DFT results

[r2SCAN with HSE06 band edges] In2SnO5 [Cmcm, no. 63], indium-on-tin antisite (InSn): zero-phonon line energy E_ZPL for capture of an electron by the defect with charge 0 = 1.65 eV, Franck-Condon shift dFC for capture of an electron by a center of charge 0 = 1.00 eV, average phonon energy for electron capture in charge state 0 = 45 meV, lower limit of the Huang-Rhys parameter for electron capture at q = 0 = 22.2, classical electron capture barrier ΔEb (initial charge 0) = 0.10 eV, photoluminescence peak energy for radiative recombination of a conduction-band electron with the defect in charge state 0 = 0.65 eV
[HSE06] sinoite (disilicon dinitride oxide), arsenic at the nitrogen position (AsN) (remark: further charges may be stable): zero-phonon line energy E_ZPL for capture of an electron by the defect with charge +1 = 5.69 eV, Franck-Condon shift dFC for capture of an electron by a center of charge +1 = 1.02 eV, average phonon energy for electron capture in charge state +1 = 73 meV, lower limit of the Huang-Rhys parameter for electron capture at q = +1 = 14.0, classical electron capture barrier ΔEb (initial charge +1) = 5.31 eV, photoluminescence peak energy for radiative recombination of a conduction-band electron with the defect in charge state +1 = 4.66 eV